Calculated properties

Crystal, Symmetry, Theory, Result
AsCaFeO5, No. 19, r²SCAN+U, shear modulus 47 GPa; Young's modulus 119 GPa
LaAgPb, P63mc, DFT-r2SCAN, shear modulus 35 GPa; Young's modulus 88 GPa
BLiO2, No. 122, DFT-r2SCAN, shear modulus 121 GPa; Young's modulus 294 GPa
magnesium beryllium sulfide MgBeS2, No. 33, r²SCAN+rVV10, shear modulus 35 GPa; Young's modulus 91 GPa
BaCuSiTe3, No. 7, DFT-r2SCAN, shear modulus 13 GPa; Young's modulus 33 GPa
Dy6Co2Ga, Immm, DFT-r2SCAN, shear modulus 29.7 GPa; Young's modulus 75.9 GPa; Poisson ratio 0.28; density 8.97 g/cm³; hydrostatic bulk modulus 56.6 GPa; universal anisotropy index 0.03
Y2Ni2O7, Fd-3m, r²SCAN+U, shear modulus 117 GPa; Young's modulus 295 GPa; Poisson ratio 0.26; density 5.73 g/cm³; hydrostatic bulk modulus 207 GPa; universal anisotropy index 0.06
intermetallic CrPd4Au, No. 12, DFT-r2SCAN, shear modulus 47.0 GPa; Young's modulus 129 GPa; Poisson ratio 0.37; density 12.2 g/cm³; hydrostatic bulk modulus 167 GPa; universal anisotropy index 2.3
lanthanum iron carbide LaFeC2, No. 9, DFT-r2SCAN, shear modulus 83 GPa; Young's modulus 207 GPa
Nb2SSe2, No. 11, DFT-r2SCAN, shear modulus 49 GPa; Young's modulus 121 GPa
zirconium nickel arsenide ZrNiAs, No. 62, DFT-r2SCAN, shear modulus 77 GPa; Young's modulus 201 GPa
intermetallic Fe5Pd, No. 65, DFT-r2SCAN, shear modulus 77 GPa; Young's modulus 203 GPa